First-principles data

According to r²SCAN with spin-orbit coupling, BaAgCdGaPo$_4$ (I-4, #82) has an E$_{inv}$ (r2SCAN, negative for inverted bands) of -0.81 eV.